First-principles data

r2SCAN+U gives infinite-layer SrFeO2 (space group P4/mmm, no. 123) a scattering efficiency of the strongest Raman line of 0 ×10⁻⁹ per cm per sr and a sum of the scattering efficiencies of all Raman lines of 0 ×10⁻⁹ per cm per sr.